TaAl (P21/m) by r²SCAN => tantalum electric field gradient (Vzz) -19.5 ×10²¹ V/m², EFG asymmetry (Ta) 0.90, magnitude of CQ(Ta) 1496 MHz, highest-frequency Ta NQR line 293 MHz, aluminum electric field gradient (Vzz) 1.69 ×10²¹ V/m², EFG asymmetry (Al) 0.89